Computed values

r²SCAN run on Sc4Co2RhZn in R-3m finished: total magnetic moment per atom = 0.00 μB/atom
r²SCAN run on tetragonal Pd5CuAl4 in P4/mmm finished: Im ε_inter at ħω = 0.5 eV = 41, Im ε_inter at ħω = 0.75 eV = 19, Im ε_inter at ħω = 1 eV = 14, Im ε_inter at ħω = 1.25 eV = 10, Im ε_inter at ħω = 1.5 eV = 14, Im ε_inter at ħω = 2 eV = 6.6
r²SCAN run on trigonal Ba3Cu2 in P-3m1 finished: reflectance at 450 nm = 41 %, reflectance at 550 nm = 24 %, reflectance at 633 nm = 46 %, reflectance at 650 nm = 49 %
r²SCAN run on 2H-silver aluminum oxide, neutral missing silver atom (v_Ag), Ag-rich finished: E_form = 1.45 eV
r2SCAN+rVV10 run on Pb2Bi2Se5 in P-3m1 finished: √⟨u²⟩ per Cartesian component for Pb at 298 K = 0.113 Å, √⟨u²⟩ per Cartesian component for Bi at 298 K = 0.113 Å, √⟨u²⟩ per Cartesian component for Se at 298 K = 0.102 Å
HSE12 run on hexagonal BaPtZn in P63/mmc (remark: doubtful) finished: mean density of states in a window of roughly ±0.2 eV centred on EF = 0.326 states/eV per atom
r²SCAN run on orthorhombic NaCuUSe3 in Cmcm finished: magnetic moment at the Cu site = -0.05 Bohr magnetons, magnetic moment at the U site = 2.03 Bohr magnetons
r²SCAN run on cubic MnCoRhGe in F-43m finished: σ_abs/V for a small spherical nanoparticle in water at λ = 400–700 nm = 10 μm²/μm³, σ_abs/V for a small spherical nanoparticle in water at λ = 700–1350 nm = 8.7 μm²/μm³
PBEsol with spin–orbit coupling run on NiAs-type ScTe in P63/mmc finished: superconducting gap Δ = 0.017 meV, London penetration depth λL = 72 nm, SC coherence length (ξ) = 3200 nm, renormalized Sommerfeld coefficient γ0(1 + λep) = 5.2 mJ/(K² mol of formula units), total DOS at the Fermi level (both spins) = 0.80 per eV per atom, free-carrier plasma frequency = 3.2 eV
HSE run on Ti2Sn in Cmcm, Ga substituting for Sn, 1 in 12 (remark: doubtful: it relaxed to a cell whose proportions differ from the given one's by over 8%) finished: mean density of states in a window of roughly ±0.4 eV centred on EF = 0.690 states/eV per atom
r2SCAN+rVV10 run on orthorhombic AgAlTeSe in I212121, 300 K finished: median mean free path Λ of thermal energy carriers = 5.7 nm, median heat-carrier speed = 1.3 km/s, median τ of heat-carrying phonons = 4.9 ps
r²SCAN run on IrAl4 in C2/m finished: E_f = -0.57 eV per atom